Calculated properties

Q: What does HSE06 + spin-orbit coupling give for electron transport in Ca₃SrBa₂Te₆ in C2/m, monoclinic?
A: The thermoelectric power (TEP) at room temperature with doping of 1e+18 per cubic centimetre is -480 μV K⁻¹, the thermoelectric power (TEP) at room temperature with doping of 1e+19 per cubic centimetre is -285 μV K⁻¹, the thermoelectric power (TEP) at room temperature with doping of 1e+20 per cubic centimetre is -115 μV K⁻¹ and the thermoelectric power (TEP) at room temperature with doping of 1e+21 per cubic centimetre is -25 μV K⁻¹.